We ran PET-OMat-S (machine-learned potential) on Lu3AsS2 (space group P-3m1) and found that its conventional cell volume is 124.3 Å³, its number of formula units Z is 1 and its volume per atom is 20.72 Å³.
We ran r²SCAN+U on V4O7F5 (space group P1) and found that its unit cell volume is 193.9 Å³ and its number of formula units Z is 1.
We ran DFT (r2SCAN) on SrTaNbIr2 (space group I-4m2) and found that its conventional cell volume is 212.9 Å³ and its number of atoms in the cell is 10.
We ran DFT (PBEsol) on Ti3V5Al (space group Imm2) and found that its volume of the conventional unit cell (Z = 2) is 257.9 Å³ and its volume per atom is 14.33 Å³.
When MgCdS2 (space group P3m1) is calculated with AM05, the unit-cell volume is 95.68 Å³, the number of atoms in the cell is 4 and the volume per atom is 23.92 Å³.
We ran DFT (PBEsol) on L11 NiCu (space group R-3m) and found that its cell volume (hexagonal axes, Z = 3) is 64.62 Å³ and its volume per atom is 10.77 Å³.
When Ti2TaIr3 (space group Pmma) is calculated with DFT (r2SCAN), the volume of the conventional unit cell (Z = 2) is 183.2 Å³.
When KYS2 (space group P-3m1) is calculated with DFT (r2SCAN), the cell volume V (4 atoms) is 105.0 Å³.
We ran hybrid DFT (HSE06) on CoNiPd (space group Imm2) and found that its conventional cell volume (6 atoms) is 79.30 Å³.
When AlAs is calculated with PW91, the unit cell volume is 188.1 Å³, the number of atoms in the cell is 8 and the volume per atom is 23.52 Å³.
We ran DFT (PBEsol) on LaMnSi (space group P4/nmm) and found that its unit cell volume is 118.3 Å³, its number of formula units Z is 2 and its volume per atom is 19.71 Å³.
We ran DFT (PBEsol) on W2IrPt (space group Pmmm) and found that its unit cell volume is 59.64 Å³ and its number of atoms in the cell is 4.